Simulation summary

Task: estimate the AMSET in r²SCAN with spin-orbit coupling result for RbSmSe2 (space group No. 166).
Answer: AMSET thermopower at room temperature for 10¹⁹ cm⁻³ hole doping 243 μV K⁻¹

Q: What does AMSET (r²SCAN's bands fitted to HSE06's, with spin-orbit coupling) give for K2Si4O9 (space group P63/m) (temperature: 300, bands: hse06, carriers: holes, doping: 19)?
A: The AMSET thermopower at room temperature for 10¹⁹ cm⁻³ hole doping is 454 μV K⁻¹, the maximum p-type power factor at room temperature from AMSET is 17.6 μW/(cm K²) and the p-type zT_max at room temperature for an assumed κ_lat is 0.35.

Task: estimate the AMSET in r²SCAN with spin-orbit coupling result for dysprosium oxytelluride (space group No. 139).
Answer: AMSET thermopower at room temperature for 10¹⁹ cm⁻³ hole doping 393 μV K⁻¹

Q: What does AMSET in r²SCAN with spin-orbit coupling give for LiSmSe2 (space group No. 156) (temperature: 300, carriers: holes, doping: 19)?
A: The AMSET thermopower at room temperature for 10¹⁹ cm⁻³ hole doping is 248 μV K⁻¹.